Calculated properties

Compound  Symmetry  Theory  Elastic constant (C46) [GPa]
Mg<sub>4</sub>Pd<sub>2</sub>In<sub>5</sub>  P2/m, no. 10  r²SCAN  3.0